1. hexagonal SmRh3 (No. 194): r2SCAN meta-GGA energy above the hull (EAH) 0.0 meV per atom, electronic density of states at the Fermi level N(E_F) 0.82 per eV per atom, γ_bare 7.72 mJ/(mol K²), calculated density 10.93 g/cc